DFT results

formula	theory	SHC for spin along the spin-current direction (r2SCAN) [ħ/e S/cm]	spin Hall conductivity (r2SCAN) [ħ/e S/cm]
1T-TiS2	r2SCAN, intrinsic part, bands filled at 300 K	6	5